crystal; space group; theory; result
AuSn₂; R3̄m, no. 166; DFT (r2SCAN); ρλ along the worst axis 13.1 ×10⁻¹⁶ Ω m²
SrLaGe₂; Pmc2₁, no. 26; DFT (r2SCAN); "ρλ along the worst axis 55.6 ×10⁻¹⁶ Ω m²; transport spin polarization P_t 49 %"
Sc₄FeCu₃; P4/mmm, no. 123; DFT (r2SCAN); ρλ along the worst axis 42.2 ×10⁻¹⁶ Ω m²
Sc₂NiPtC; P4/mmm, no. 123; DFT (r2SCAN); ρλ along the worst axis 19.4 ×10⁻¹⁶ Ω m²